[HSE06] C13H12Cl2N4OPb (P-1): calculated smallest direct band-gap energy E_g,dir = 3.16 eV, calculated E_g^SOC = 3.14 eV, calculated spin-orbit-corrected direct band-gap energy = 3.14 eV